Simulation summary

Formula, Space group, Method, Resistivity at 300 K (a) [μΩ cm], Resistivity at 300 K (c) [μΩ cm]
BaSc2Sb2O, P4/mmm, r2SCAN meta-GGA, 100, 30